Calculated properties

BeCdTe2 in I-42d, no. 122, Co_Cd, under the most favorable growth conditions for the defect
functional: r2SCAN+rVV10 with HSE06 band edges
charge-state 0 formation energy (EF at the VB maximum): 0.46 eV
charge-state -1 formation energy (EF at the VB maximum): 1.96 eV
charge-state -2 formation energy (EF at the VB maximum): 5.31 eV

Ga(IO3)3 (gallium(III) iodate) in P6_3, no. 173, H_i, in equilibrium with the competing phases the host would decompose into
functional: r2SCAN with HSE06 band edges
charge-state +1 formation energy (EF at the VB maximum): -1.67 eV
charge-state 0 formation energy (EF at the VB maximum): 1.70 eV
charge-state -1 formation energy (EF at the VB maximum): 4.83 eV

C20H14N2O8 in P-1, no. 2, V_O, 2i site, fractional coordinates 0.41, 0.41, 0.39, in equilibrium with the competing phases the host would decompose into
functional: r2SCAN+rVV10 with HSE06 band edges
charge-state 0 formation energy (EF at the VB maximum): 0.60 eV

MgGeO3 in Pbca, Mg vacancy, site 8c at 0.16 0.12 0.51, in the growth that favours it most
functional: r2SCAN with HSE06 band edges
remark: further charges may be stable
charge-state +2 formation energy (EF at the VB maximum): 3.23 eV
charge-state +1 formation energy (EF at the VB maximum): 4.34 eV
charge-state 0 formation energy (EF at the VB maximum): 4.82 eV
charge-state -1 formation energy (EF at the VB maximum): 5.69 eV
charge-state -2 formation energy (EF at the VB maximum): 8.14 eV

AgBS2 in R3c, no. 161, V_S, Wyckoff position 18b at (0.04, 0.25, 0.64), most favourable chemical potential limit for the defect
functional: r2SCAN with HSE06 band edges
charge-state +2 formation energy (EF at the VB maximum): 1.76 eV
charge-state +1 formation energy (EF at the VB maximum): 2.22 eV
charge-state 0 formation energy (EF at the VB maximum): 2.08 eV
charge-state -1 formation energy (EF at the VB maximum): 4.55 eV
charge-state -2 formation energy (EF at the VB maximum): 7.47 eV

NdEr3S6 in P21/m, Er on Nd's site, in the growth that favours it most
functional: r2SCAN with HSE06 band edges
charge-state +2 formation energy (EF at the VB maximum): 0.20 eV
charge-state +1 formation energy (EF at the VB maximum): 0.58 eV
charge-state 0 formation energy (EF at the VB maximum): 0.27 eV

Ca9CdO10 in C2/m, Co on Cd's site, in the growth that favours it most
functional: r2SCAN with HSE06 band edges
remark: further charges may be stable
charge-state +2 formation energy (EF at the VB maximum): -1.65 eV
charge-state +1 formation energy (EF at the VB maximum): -0.79 eV
charge-state -1 formation energy (EF at the VB maximum): 4.45 eV

AlCd2AgS4 in I-42m, no. 121, H_i, under the most favorable growth conditions for the defect
functional: r2SCAN with HSE06 band edges
charge-state +1 formation energy (EF at the VB maximum): -0.01 eV
charge-state -1 formation energy (EF at the VB maximum): 4.04 eV

MoS2 (moly disulfide) in P6_3/mmc, no. 194, Nd_Mo, under the most favorable growth conditions for the defect
functional: r2SCAN+rVV10 with HSE06 band edges
remark: further charges may be stable; The perfect crystal gains by a distortion that a defect or a carrier set off in another calculation, so it is probably unstable at 0 K, and these numbers are for the undistorted form
charge-state +1 formation energy (EF at the VB maximum): 5.87 eV
charge-state 0 formation energy (EF at the VB maximum): 5.86 eV
charge-state -1 formation energy (EF at the VB maximum): 6.35 eV

K2Zr(BO3)2 in R-3m, Be on B's site, in the growth that favours it most
functional: r2SCAN with HSE06 band edges
remark: further charges may be stable
charge-state +1 formation energy (EF at the VB maximum): 2.31 eV
charge-state 0 formation energy (EF at the VB maximum): 1.35 eV
charge-state -1 formation energy (EF at the VB maximum): 2.41 eV

La4Si2O7S3 in I41/amd, Mg on La's site, site 16h at 0 0.01 0.34, in the growth that favours it most
functional: r2SCAN with HSE06 band edges
remark: further charges may be stable
charge-state +1 formation energy (EF at the VB maximum): 0.98 eV
charge-state -1 formation energy (EF at the VB maximum): 2.76 eV

Ca2SrSe3 in P-3m1, no. 164, Ca_i, under the most favorable growth conditions for the defect
functional: r2SCAN+rVV10 with HSE06 band edges
charge-state +2 formation energy (EF at the VB maximum): -1.34 eV
charge-state +1 formation energy (EF at the VB maximum): 1.44 eV
charge-state 0 formation energy (EF at the VB maximum): 4.36 eV